First-principles data

When Fe3Ni [#123] is calculated with G₀W₀@PBEsol, the PBEsol+G₀W₀ inelastic mean free path (IMFP) of 2 eV electrons is 0.9 nm, the hole lifetime at 2 eV (G0W0 on PBEsol) is 2.5 fs and the majority/minority spin ratio of the hot-electron mean free path at 2 eV from one-shot GW on top of PBEsol is 21.4.